Calculated properties

- Cs2SnIBr3 in I4mm: r2SCAN+rVV10 mean Bader charge (Cs) 0.86 e, mean Bader charge (Sn) 1.14 e, mean Bader charge (I) -0.73 e, mean Bader charge (Br) -0.71 e
- Zr4TiNi in P4/mcc: r2SCAN mean Bader charge (Zr) 0.61 e, mean Bader charge (Ti) -0.66 e, mean Bader charge (Ni) -1.78 e
- La2CuTe4 in P2_1/m: r2SCAN+rVV10 mean Bader charge (La) 1.72 e, mean Bader charge (Cu) 0.15 e, mean Bader charge (Te) -0.90 e
- Y3VO6 in R-3: r2SCAN+U mean Bader charge (Y) 2.21 e, mean Bader charge (V) 1.95 e, mean Bader charge (O) -1.43 e
- BaYb2CoO5 in Pnma: r2SCAN+U mean Bader charge (Ba) 1.54 e, mean Bader charge (Yb) 2.09 e, mean Bader charge (Co) 1.27 e, mean Bader charge (O) -1.40 e
- HI2 in C2/m: r2SCAN+rVV10 mean Bader charge (H) -0.02 e, mean Bader charge (I) 0.01 e
- Sr6AuSn2 in P2_1/c: r2SCAN mean Bader charge (Sr) 1.13 e, mean Bader charge (Au) -1.76 e, mean Bader charge (Sn) -2.50 e
- La2Au3Sn in Pmm2: r2SCAN mean Bader charge (La) 1.62 e, mean Bader charge (Au) -0.98 e, mean Bader charge (Sn) -0.32 e